Computed values

GW (G₀W₀@r²SCAN) gives strontium platinum hydride (Sr2PtH4) (I4/mmm) (start: r²SCAN) a calculated band gap of 1.7 eV.

DFT-HSE06 gives Ca3BN3 (P63/m) a calculated band gap of 2.3 eV.

DFT-PBE predicts that Nb2AlC MAX phase (P63/mmc) has a calculated band gap of 0.0 eV. Experiment gives it a band gap of 0 eV (MAX phase, a metal, no gap).

DFT-HSE06 predicts that rubidium hexafluoroplatinate(IV) (P-3m1) has a calculated band gap of 4.9 eV.

PW91 predicts that AlBN2 (R3m) ((0001) plane strained biaxially by +3%) has a calculated band gap of 3.1 eV.

DFT-HSE06 gives PuAsSe (P4/nmm) a calculated band gap of 0.4 eV.

DFT-r2SCAN predicts that silver copper sulfide (Ag5Cu3S4) (R-3m) has a calculated band gap of 0.7 eV.

DFT-HSE06 gives LiLa2TaO6 (P21/c) a calculated band gap of 5.6 eV.

DFT-HSE06 gives magnesium cadmium arsenide (MgCdAs4) (F222) a calculated band gap of 1.5 eV.

DFT-HSE06 gives KCoClF3 (P4bm) a calculated band gap of 2.2 eV.

DD-r²SCANH with spin-orbit coupling predicts that NaPaKr2Cl6 (P-3m1) has a calculated band gap of 6.5 eV.

DFT-r2SCAN gives CoMn2F6 (P-31m) a calculated band gap of 1.8 eV.